Computed values

Calculations on AlO(OH) (R3m) with DFT (r2SCAN) yield a unit cell volume (hexagonal axes, Z = 3) of 94.44 Å³ and a volume per atom of 7.870 Å³.
Calculations on rhombohedral LaGaO$_{3}$ (R$\bar{3}$c) with DFT (r2SCAN) yield a unit cell volume (hexagonal axes, Z = 6) of 354.9 Å³.